According to r2SCAN, Co2Hf2NbN5 (P63/mmc) has a max. atomic moment of 2.08 Bohr magnetons, a μ_0M_s of 0.00 T and an E(lowest non-FM order) − E(FM) of -33 meV per magnetic atom.

At the HSE06 level, Cd3AsClI2 (Pm) (in the Cd3SbClI2 lattice) shows a calculated band gap E_g of 1.59 eV.

According to PBEsol, the Ca-Pt-Ag compound Ca6PtAg (Amm2) has a lowest ω_opt(Γ) (< 0 if imaginary) of 56.88 cm⁻¹.

According to r2SCAN, TeSO4 (Cc) has a position of the strongest Raman peak of 78 cm⁻¹, a percentage of the total Raman spectral area in the strongest line of 22, an absolute Raman efficiency of the dominant peak of 590 ×10⁻⁹ per cm per sr, a spectrally integrated Raman efficiency (all bands) of 2700 ×10⁻⁹ per cm per sr and a mean optical dielectric constant of 3.96.

At the PBEsol level, Nb3WIr2Pt6 (Pmm2) shows a shear modulus μ of 135 GPa and an E of 351 GPa.

According to r²SCAN shifted to the HSE06 gap, BaBiO3 (R3) has an ordinary refractive index at 589 nm of 2.35 and a refractive index at 589 nm for light polarized along c of 2.14.

At the r2SCAN level, the Fe-Co compound Fe3Co (P4/mmm) shows a bulk elastic modulus of 198 GPa.

According to r2SCAN, the Ti-vacancy pair (Ti_Hf–V_Si) in hafnon (hafnium orthosilicate) (remark: the host may rearrange around Ti_Hf–v_Si(-5); Ti_Hf–v_Si(-5) may not be converged; Ti_Hf–v_Si can rearrange into a lower defect; v_Si(-4) may not be converged; v_Si can rearrange into a lower defect) has a pair binding energy for (Ti_Hf-V_Si)′′′′′ formed from Ti_Hf′ + V_Si′′′′ (positive = bound) of -0.89 eV.

At the the study of adsorption in BEEF-vdW (on RPBE's structures) level, the (0001) facet of platinum telluride (Pt14Te25) (P3) (slab: large) shows a BEEF-vdW uncertainty in the adsorption energy of OH of 0.19 eV, a BEEF-vdW uncertainty in the adsorption energy of OOH of 0.33 eV and a BEEF-vdW ensemble standard deviation of E_ads(OH) − E_ads(OOH) of 0.17 eV.

According to HSE06, the Hf-Rh-In compound HfRhIn5 (P4/mmm) has a calculated band gap E_g of 0.00 eV.

According to r2SCAN, the (103) facet of yttrium iron boride (YFe2B2) (I4/mmm) (Fe-terminated, with B beneath) has an E_surf of 2.00 J/m^2.

According to r2SCAN, the Ba-Pd-Ag compound BaPd6Ag6 (Immm) has a mean Bader atomic volume of barium of 23.5 Å^3, a mean Bader atomic volume of palladium of 17.7 Å^3 and a mean Bader atomic volume of silver of 17.7 Å^3.

According to r2SCAN, Mo5N6 (P6322) has a mass density of 8.18 g/cm3, an E_coh per atom of 5.78 eV per atom and a density of states at the Fermi energy of 0.05 per eV per atom.

At the r2SCAN level, the La-Co-Rh compound La8CoRh5 (I-4) shows a density of states at the Fermi level of 0.73 per eV per atom.

According to r²SCAN+rVV10 with HSE06 band edges, Zn-site Co (Co_Zn) in cadmium zinc telluride (CdZn3Te4) (P-43m) has a ZPL energy for hole capture by the -1 charge state of 1.38 eV, a Franck-Condon shift d_FC for capture of a hole by a center of charge -1 of 0.16 eV, a mean phonon energy of the q → q + 1 hole-capture transition with q = -1 of 16 meV, a lower bound on the electron–phonon coupling strength (Huang–Rhys S) for hole capture at defect charge -1 of 9.9, a classical hole capture barrier (q = -1) of 2.34 eV and a vertical emission energy for radiative hole capture by the -1 state of 1.22 eV.

According to r2SCAN, Sc2SbSe (Pmmn) has a resistivity at 300 K with current parallel to a of 34 μΩ·cm, a b-axis resistivity at 300 K of 17 μΩ·cm and a c-axis resistivity at 300 K of 29 μΩ·cm.

According to r2SCAN, gallium nitride (Ga6N5) (P3m1) has a smallest principal value of ħω_p of 0.56 eV, an intermediate principal plasma energy normalized to the largest of 1, a planar-surface α_s of 59 %, a visible light transmittance of a film 200 nm thick of 25 %, a plasmonic figure of merit −ε′/ε″ at 555 nm of 0.00 and a reflectance at 555 nm of 14 %.

At the HSE06+SOC level, electrons as charge carriers in HfTiO4 (hafnium titanate) (P21212) shows a thermoelectric power at 900 K and a carrier density of 1e+18 cm⁻³ of -855 μV K⁻¹, a thermoelectric power at 900 K and a carrier density of 1e+19 cm⁻³ of -657 μV K⁻¹, a thermoelectric power at 900 K and a carrier density of 1e+20 cm⁻³ of -459 μV K⁻¹ and a thermoelectric power at 900 K and a carrier density of 1e+21 cm⁻³ of -262 μV K⁻¹.

According to r²SCAN+rVV10, gallium bismuth arsenide (Ga2BiAs) (I-42d) has an asymmetry parameter η of the As EFG tensor of 0.00.

At the HSE06 level, gadolinium zirconium oxide (Gd4Zr3O12) (P-1) shows a calculated band gap E_g of 5.64 eV.

According to r²SCAN+rVV10, strontium silver bismuth antimonide (Sr2Ag4BiSb3) (P-4m2) has a V_zz at the Sr nucleus of 2.38 ×10²¹ V/m², an asymmetry parameter η of the Sr EFG tensor of 0.03, a magnitude of C_Q(Sr) of 17.5 MHz, a frequency of the uppermost Sr NQR line of 2.92 MHz, a V_zz at the Bi nucleus of -59.6 ×10²¹ V/m² and an asymmetry parameter η of the Bi EFG tensor of 0.00.

At the r2SCAN level, the La-Ni-Al compound La2Ni2Al3 (C2/m) shows an occupation n_3p per Al atom of 2.3 and an Al 3p-band center vs. E_F (occupied states) of -2.82 eV.

At the PBEsol level, B2PAs (Pmc21) (remark: without LO-TO splitting) shows a highest-frequency Γ mode without LO–TO splitting of 769 cm⁻¹.

At the r2SCAN level, strontium ruthenium tantalum oxide (Sr2RuTaO6) (C2/m) shows an occupation n_4d per Ru atom of 6.2, a Ru 4d-band center vs. E_F (occupied states) of -3.04 eV, an occupation n_5d per Ta atom of 2.5, a Ta 5d-band center vs. E_F (occupied states) of -6.07 eV, an occupation n_2p per O atom of 5.1 and an O 2p-band center vs. E_F (occupied states) of -4.87 eV.